crystal & symmetry & theory & volume-normalized absorption cross section of a small nanosphere in water (400–700 nm) [μm²/μm³] & volume-normalized absorption cross section of a small nanosphere in water (700–1350 nm) [μm²/μm³] \\
\hline
orthorhombic NbVNi$_{6}$ & Pmm2, orthorhombic & r²SCAN & 7.7 & 2.8 \\
orthorhombic LaNiRhIn & Pmma, orthorhombic & r²SCAN & 18 & 5.4 \\
SrCaRhGa & R3m & r²SCAN+rVV10 & 30 & 12 \\
tetragonal TaPd$_{2}$Cu & I4/mmm, tetragonal & r²SCAN & 9.0 & 4.4 \\
monoclinic Ba$_{2}$YSe$_{3}$ & C2/m, monoclinic & r²SCAN+rVV10 & 2.2 & 28 \\
LaRuIn & C2/m & r²SCAN & 15 & 7.4 \\
rhombohedral Sc$_{8}$Sb$_{3}$PTe$_{4}$ & R$\bar{3}$m, rhombohedral & r²SCAN & 13 & 8.4 \\
Zr3NiRhAuAl3 & P-6 & r²SCAN & 13 & 3.7 \\